Compound, Space group, Functional, Volume of the unit cell (Z = 1) [Å³]
W₆PtGa, "Pm3̄, no. 200", GGA-PBEsol, 122.7